DFT results

* Al4Sr (001) surface (I4/mmm), outermost layer a half-occupied layer of Sr, subsurface Al: r²SCAN direction-averaged surface stress (tensile positive) 2.3 N/m
* InZr2N (10-11) surface (R-3m), outermost layer a half-occupied layer of N, subsurface Zr: r²SCAN direction-averaged surface stress (tensile positive) 0.8 N/m